* LiLa2US6 [P21/c]: r²SCAN cell volume V (20 atoms) 474.4 Å³
* TiSi2O5 [C2/m]: r²SCAN+U cell volume V (Z = 4) 487.7 Å³